Sc-Zr compound Sc₄Zr (I4/m, no. 87)
functional: DFT (r2SCAN)
average Zr spin magnetic moment within the atomic sphere: 0.31 Bohr magnetons